First-principles data

ZnCoF6 in R-3 was studied in Boltzmann equation in r2SCAN+U (remark: without scattering by spins), where its ratio of the best direction's lattice thermal conductivity to the worst's at 300 K by the Boltzmann equation in r2SCAN+U equals 1.33, its lattice thermal conductivity in its worst direction at 300 K by the Boltzmann equation in r2SCAN+U equals 5.05 W/(m K) and its mean lattice thermal conductivity in r2SCAN+U at 300 K equals 5.61 W/(m K).